DFT results

| crystal | symmetry | functional | net magnetic moment [μB/atom] |
|---|---|---|---|
| Cd2MgCa | Fm-3m | r2SCAN | 0.00 |
| La2ZnO2S2 | P42/nmc | r2SCAN | 0.00 |
| BeLi2SiO4 | I-4 | r2SCAN | 0.00 |
| InNiMg3La | Cmcm | PBE | 0.00 |
| K3BeF5 | I4/mcm | r2SCAN+rVV10 | 0.00 |
| CdY2S4 thiospinel | - | r2SCAN | 0.00 |
| CuNiMn2As2 | Pmn2_1 | r2SCAN | 0.00 |
| Ag6Ti2Li7 | P-3m1 | r2SCAN | 0.00 |